TiO2(B) [C2/m] by DFT-r2SCAN → shortest bond length from O to its first coordination sphere 1.770 Å, longest O–neighbour distance in the first coordination sphere 2.128 Å